Q: What does PBEsol give for AgZnAlTe3 [Cm]?
A: The heat of formation is -0.32 eV atom⁻¹.

Q: What does r2SCAN give for Ce2Rh3Ge5 [Ibam]?
A: The heat of formation is -0.86 eV atom⁻¹.

Q: What does r2SCAN give for Pt2GeSb [Pmmn, #59]?
A: The heat of formation is -0.42 eV atom⁻¹.

Q: What does r2SCAN+U give for Ba3AcMn2O8 [Amm2]?
A: The heat of formation is -2.83 eV atom⁻¹.

Q: What does r2SCAN give for NaThPd6 [P4/mmm, #123]?
A: The heat of formation is -0.57 eV atom⁻¹.

In the lab, Cr2N (P-31m) shows a formation enthalpy of -126 kJ/mol (298 K).
Q: What does r2SCAN give for Cr2N [P21/c]?
A: The heat of formation is -0.43 eV atom⁻¹.

Task: estimate the HSE06+D3 result for PtSn3S8 [P-3m1, #164].
Answer: heat of formation -0.50 eV atom⁻¹

Measurements on SrBr2·6H2O (P321) find a formation enthalpy of -2528 kJ/mol for SrBr2(H2O)6 (298.15 K).
Task: estimate the r2SCAN+rVV10 result for SrBr2·6H2O [P321].
Answer: heat of formation -1.28 eV atom⁻¹

Q: What does r2SCAN+rVV10 give for Rb3Sr2NpS6 [C2/m, #12]?
A: The heat of formation is -1.87 eV atom⁻¹.

Task: estimate the r2SCAN result for Ba9Sn3N2 [P-3m1, #164].
Answer: heat of formation -0.75 eV atom⁻¹

Q: What does revPBE give for thallium bismuth disulfide [R-3m, #166]?
A: The heat of formation is -0.39 eV atom⁻¹.

Task: estimate the LDA result for W2V2Si3Ge [Pm, #6] (remark: doubtful: it includes the strain energy of another functional's geometry).
Answer: heat of formation -0.17 eV atom⁻¹

Q: What does PBEsol give for InGa4As3NSb [Cm, #8]?
A: The heat of formation is -0.18 eV atom⁻¹.

Q: What does PBE+D3 give for BaGd2ZnO5 [Pnma, #62]?
A: The heat of formation is -2.90 eV atom⁻¹.

Task: estimate the r2SCAN+rVV10 result for In4AsSe3 [I4/mmm, #139].
Answer: heat of formation -0.50 eV atom⁻¹

Task: estimate the r2SCAN result for Cu3Ag2Al8 [Cmmm, #65].
Answer: heat of formation -0.09 eV atom⁻¹

Task: estimate the PBEsol+D3(BJ) result for Ba3SeTe2 [P-3m1] (remark: doubtful: it includes the strain energy of another functional's geometry).
Answer: heat of formation -1.83 eV atom⁻¹

Q: What does r2SCAN+rVV10 give for antiperovskite Sr3PbO [Pm-3m]?
A: The heat of formation is -1.70 eV atom⁻¹.

Task: estimate the AM05 result for FeIn [P6/mmm, #191].
Answer: heat of formation 0.11 eV atom⁻¹

Q: What does r2SCAN+rVV10 give for (C2H10N2)(C4H2O4) [P-1]?
A: The heat of formation is -0.51 eV atom⁻¹.

Q: What does r2SCAN+rVV10 give for Cs6NaPb5Br18 [P-1, #2]?
A: The heat of formation is -1.48 eV atom⁻¹.

Task: estimate the r2SCAN result for K4CuGe2O7 [P-1, #2].
Answer: heat of formation -1.73 eV atom⁻¹

Q: What does r2SCAN give for EuB2O4Cl [P-1]?
A: The heat of formation is -2.69 eV atom⁻¹.

Q: What does PBEsol give for InAl2NAs2 [Immm, #71]?
A: The heat of formation is -0.15 eV atom⁻¹.

Task: estimate the HSE06 result for TeSO5 [P-1].
Answer: heat of formation -1.13 eV atom⁻¹

Task: estimate the r2SCAN result for InAl3BSb5 [R3m, #160].
Answer: heat of formation 0.00 eV atom⁻¹

Task: estimate the r2SCAN+rVV10 result for IrTeSe4 [C2/m, #12].
Answer: heat of formation -0.17 eV atom⁻¹

Task: estimate the HSE06 result for Ca2AlBiO6 [P21/c].
Answer: heat of formation -2.30 eV atom⁻¹

Q: What does r2SCAN+U give for TiVO4 [Cm, #8]?
A: The heat of formation is -2.85 eV atom⁻¹.

Q: What does BLYP give for NaYbS2 [R-3m, #166]?
A: The heat of formation is -1.65 eV atom⁻¹.

Q: What does MS-B86bl give for Mn2AuGe [P4/mmm]?
A: The heat of formation is -0.15 eV atom⁻¹.

Task: estimate the PET-OMat-S (machine-learned potential) result for Cu4Ni [I4/m, #87].
Answer: heat of formation 0.00 eV atom⁻¹